DFT results

LiTaO3 (lithium metatantalate) in Pnma, No. 62; DD-r2SCANH; computed band gap: 5.0 eV [experimental value: LiTaO3 (R3c): band gap = 4.8 eV]
Mg2RhPt2 in I4/mmm; DFT (PBEsol); computed band gap: 0.0 eV
La6FeBi2 in P-62m; hybrid DFT (HSE06); computed band gap: 0.0 eV
Rb3TaF7 in Cm, No. 8; hybrid DFT (HSE06); computed band gap: 1.9 eV